r²SCAN+rVV10 predicts that triclinic C24H24O18Yb2 (P-1) has an elastic constant (C45) of -4.4 GPa, an elastic constant (C46) of 2.4 GPa and an elastic constant (C56) of -1.5 GPa.

r²SCAN+U predicts that triclinic Mn5In3O12 (P1) has an elastic constant (C45) of -0.2 GPa, an elastic constant (C46) of -4.8 GPa and an elastic constant (C56) of 1.8 GPa.

r²SCAN predicts that cubic terbium hexaboride (Pm-3m) has an elastic constant (C11) of 487 GPa, an elastic constant (C12) of 29.6 GPa and an elastic constant (C44) of 44.5 GPa. When it is measured, the C11 is 506 GPa (single crystal, 200 K, ultrasonic), the C12 is 55 GPa (single crystal, 200 K, ultrasonic) and the C44 is 39 GPa (single crystal, 200 K, ultrasonic).

r²SCAN predicts that Rb2SiF6 (Fm-3m) has an elastic constant (C11) of 33.8 GPa, an elastic constant (C12) of 16.2 GPa and an elastic constant (C44) of 9.9 GPa.

r²SCAN predicts that tetragonal TiMnCo2Pt2Al2 (P-4m2) has an elastic constant (C11) of 325 GPa, an elastic constant (C12) of 78.1 GPa, an elastic constant (C13) of 142 GPa, an elastic constant (C33) of 257 GPa, an elastic constant (C44) of 122 GPa and an elastic constant (C66) of 56.3 GPa.

r²SCAN gives rhombohedral Ca3BiO6 (R-3) an elastic constant (C11) of 141 GPa, an elastic constant (C12) of 75.4 GPa, an elastic constant (C13) of 76.9 GPa, an elastic constant (C33) of 129 GPa, an elastic constant (C44) of 15.8 GPa and an elastic constant (C14) of 6.7 GPa.

r²SCAN+rVV10 gives triclinic PdSe6Br2 (P-1) an elastic constant (C44) of 21.5 GPa, an elastic constant (C55) of 7.5 GPa, an elastic constant (C66) of 11.5 GPa, an elastic constant (C14) of 4.5 GPa, an elastic constant (C15) of -1.1 GPa and an elastic constant (C16) of -1.0 GPa.

r²SCAN gives tetragonal V2CrZn (P4/mmm) an elastic constant (C11) of 325 GPa, an elastic constant (C12) of 98.5 GPa, an elastic constant (C13) of 121 GPa, an elastic constant (C33) of 211 GPa, an elastic constant (C44) of 81.3 GPa and an elastic constant (C66) of 100 GPa.

r²SCAN+rVV10 predicts that orthorhombic Ba2CuAsP (Pmmn) (remark: elastically unstable) has an elastic constant (C11) of 84.8 GPa, an elastic constant (C12) of 23.0 GPa, an elastic constant (C13) of 24.2 GPa, an elastic constant (C22) of 84.2 GPa, an elastic constant (C23) of 32.1 GPa and an elastic constant (C33) of 95.5 GPa.

r²SCAN predicts that B8 barium oxide has an elastic constant (C11) of 114 GPa, an elastic constant (C12) of 65.6 GPa, an elastic constant (C13) of 35.4 GPa, an elastic constant (C33) of 171 GPa and an elastic constant (C44) of 23.8 GPa.

r²SCAN predicts that monoclinic Fe2Ni5Pt4 (C2/m) has an elastic constant (C46) of -16.9 GPa.

r²SCAN+rVV10 and r²SCAN predicts that GaS (R3m) has an elastic constant (C11) of 125 GPa, an elastic constant (C12) of 32.8 GPa, an elastic constant (C13) of 10.7 GPa, an elastic constant (C33) of 34.5 GPa, an elastic constant (C44) of 10.4 GPa and an elastic constant (C14) of 2.8 GPa.